{"compound": "ZrNI", "space_group": "R-3m, no. 166", "method": "r2SCAN+D4, averaged at 300 K", "mean hole mass [mₑ]": 0.75}